Q: What does r2SCAN give for europium carbide (EuC$_2$) (I4/mmm)?
A: The mean interband ε2 from 800 to 2500 nm is 16.

Q: What does r2SCAN give for strontium palladium indium silicide (SrPdIn$_2$Si) (I4mm)?
A: The mean interband ε2 from 800 to 2500 nm is 12.

Q: What does r2SCAN give for the Sc-Zn-In compound Sc$_3$Zn$_2$In$_4$ (C2/m)?
A: The mean interband ε2 from 800 to 2500 nm is 27.

Task: estimate the r2SCAN result for SnTi$_3$C$_2$ MAX phase (P6$_3$/mmc).
Answer: mean interband ε2 from 800 to 2500 nm 30

Task: estimate the r2SCAN result for lanthanum zinc gallium germanide (La$_2$Zn$_4$GaGe$_3$) (P-4m2).
Answer: mean interband ε2 from 800 to 2500 nm 36

Task: estimate the r2SCAN result for ScRhGe (P-62m).
Answer: mean interband ε2 from 800 to 2500 nm 24

Q: What does r2SCAN give for the Ni-Ir-Pt compound Ni$_2$IrPt (R-3m)?
A: The mean interband ε2 from 800 to 2500 nm is 72.

Q: What does r2SCAN+rVV10 give for BiLa$_4$Sb$_2$Se (P2/m)?
A: The mean interband ε2 from 800 to 2500 nm is 1.8.

Q: What does r2SCAN give for scandium palladium germanide (Sc$_5$Pd$_4$Ge$_6$) (Immm)?
A: The mean interband ε2 from 800 to 2500 nm is 23.

Q: What does r2SCAN+rVV10 give for SbP$_2$ (C2/m)?
A: The mean interband ε2 from 800 to 2500 nm is 23.

Q: What does r2SCAN give for the Ta-Nb-V compound Ta$_3$NbV$_8$ (P3m1)?
A: The mean interband ε2 from 800 to 2500 nm is 49.

Q: What does r2SCAN give for Pt5Cu2 (C2/c)?
A: The mean interband ε2 from 800 to 2500 nm is 81.